HSE06 + spin-orbit coupling predicts that electrons in Bi2O2S (I4/mmm) has a thermopower S with 1e+18 carriers/cm³ at 600 K of -401 μV K⁻¹, a thermopower S with 1e+19 carriers/cm³ at 600 K of -212 μV K⁻¹ and a thermopower S with 1e+20 carriers/cm³ at 600 K of -82 μV K⁻¹.
HSE06 + spin-orbit coupling gives electrons in the conduction band of brownmillerite-type Sr2In2O5 a thermopower S with 1e+18 carriers/cm³ at 600 K of -441 μV K⁻¹, a thermopower S with 1e+19 carriers/cm³ at 600 K of -248 μV K⁻¹ and a thermopower S with 1e+20 carriers/cm³ at 600 K of -90 μV K⁻¹.
HSE06 + spin-orbit coupling predicts that electrons in the conduction band of strontium metatantalate (C2/m, #12) has a thermopower S with 1e+18 carriers/cm³ at 600 K of -679 μV K⁻¹, a thermopower S with 1e+19 carriers/cm³ at 600 K of -481 μV K⁻¹, a thermopower S with 1e+20 carriers/cm³ at 600 K of -290 μV K⁻¹ and a thermopower S with 1e+21 carriers/cm³ at 600 K of -140 μV K⁻¹.
r2SCAN + spin-orbit coupling gives valence-band holes in Ba2Lu2O5 (P4/mmm, #123) a thermopower S with 1e+18 carriers/cm³ at 600 K of 771 μV K⁻¹, a thermopower S with 1e+19 carriers/cm³ at 600 K of 573 μV K⁻¹, a thermopower S with 1e+20 carriers/cm³ at 600 K of 376 μV K⁻¹ and a thermopower S with 1e+21 carriers/cm³ at 600 K of 190 μV K⁻¹.
HSE06 + spin-orbit coupling gives electrons in the conduction band of AgAsTeO6 (P-31c, #163) a thermopower S with 1e+18 carriers/cm³ at 600 K of -456 μV K⁻¹, a thermopower S with 1e+19 carriers/cm³ at 600 K of -262 μV K⁻¹ and a thermopower S with 1e+20 carriers/cm³ at 600 K of -100 μV K⁻¹.
HSE06 + spin-orbit coupling predicts that valence-band holes in Y2Zr8O19 (P-4m2, #115) (remark: The holes are so heavy that they may hop rather than move in bands, which the calculation assumes) has a thermopower S with 1e+18 carriers/cm³ at 600 K of 751 μV K⁻¹, a thermopower S with 1e+19 carriers/cm³ at 600 K of 553 μV K⁻¹, a thermopower S with 1e+20 carriers/cm³ at 600 K of 354 μV K⁻¹ and a thermopower S with 1e+21 carriers/cm³ at 600 K of 157 μV K⁻¹.
HSE06 + spin-orbit coupling gives valence-band holes in YBi2O4Cl (P4/mmm, #123) a thermopower S with 1e+18 carriers/cm³ at 600 K of 659 μV K⁻¹, a thermopower S with 1e+19 carriers/cm³ at 600 K of 461 μV K⁻¹, a thermopower S with 1e+20 carriers/cm³ at 600 K of 268 μV K⁻¹ and a thermopower S with 1e+21 carriers/cm³ at 600 K of 115 μV K⁻¹.
r2SCAN + spin-orbit coupling gives electrons in the conduction band of tetragonal rubidium hexabromotellurate(IV) a thermopower S with 1e+18 carriers/cm³ at 600 K of -623 μV K⁻¹, a thermopower S with 1e+19 carriers/cm³ at 600 K of -426 μV K⁻¹, a thermopower S with 1e+20 carriers/cm³ at 600 K of -233 μV K⁻¹ and a thermopower S with 1e+21 carriers/cm³ at 600 K of -72 μV K⁻¹.
HSE06 + spin-orbit coupling gives electrons in NH4CsF2 (Pnma) a thermopower S with 1e+18 carriers/cm³ at 600 K of -498 μV K⁻¹, a thermopower S with 1e+19 carriers/cm³ at 600 K of -302 μV K⁻¹ and a thermopower S with 1e+20 carriers/cm³ at 600 K of -128 μV K⁻¹.
r2SCAN + spin-orbit coupling predicts that valence-band holes in TlScSe2 (R-3m, #166) (remark: The undoped crystal's own electrons and holes change the coefficient by 10 μV/K or more up to 10¹⁸ per cm³ at 900 K, and the second set's often at heavier doping and lower temperature too. Those values hang on the gap, and on giving electrons and holes the same relaxation time. r2SCAN usually makes a gap too narrow. HSE06 gives these bands a gap of 0.88 eV) has a thermopower S with 1e+18 carriers/cm³ at 600 K of 430 μV K⁻¹, a thermopower S with 1e+19 carriers/cm³ at 600 K of 240 μV K⁻¹ and a thermopower S with 1e+20 carriers/cm³ at 600 K of 87 μV K⁻¹.
r2SCAN + spin-orbit coupling gives valence-band holes in K2CuTaSe4 (Fddd, #70) a thermopower S with 1e+18 carriers/cm³ at 600 K of 737 μV K⁻¹, a thermopower S with 1e+19 carriers/cm³ at 600 K of 539 μV K⁻¹, a thermopower S with 1e+20 carriers/cm³ at 600 K of 342 μV K⁻¹ and a thermopower S with 1e+21 carriers/cm³ at 600 K of 156 μV K⁻¹.
r2SCAN + spin-orbit coupling gives valence-band holes in M'-lutetium orthotantalate a thermopower S with 1e+18 carriers/cm³ at 600 K of 792 μV K⁻¹, a thermopower S with 1e+19 carriers/cm³ at 600 K of 594 μV K⁻¹, a thermopower S with 1e+20 carriers/cm³ at 600 K of 398 μV K⁻¹ and a thermopower S with 1e+21 carriers/cm³ at 600 K of 219 μV K⁻¹.